Crystal	Symmetry	Functional	Result	expt.
TiPtAs	Pnma	r2SCAN meta-GGA	G-modulus 53 GPa; Young's modulus E 144 GPa	-
TiCo2Zn	Fm-3m	r2SCAN meta-GGA	density 7.86 g cm⁻³; energy relative to competing phases -33 meV/atom; E<sub>coh</sub> 4.19 eV per atom; D(E<sub>F</sub>) 0.44 per eV per atom	-
LuCl3	P63/mmc	HSE06+D3	ΔH<sub>f</sub> -2.41 eV per atom	LuCl3 (C2/m): formation enthalpy -925.9 kJ/mol
TaMoN	P4/nmm	r2SCAN meta-GGA	ΔH<sub>f</sub> -0.89 eV per atom	-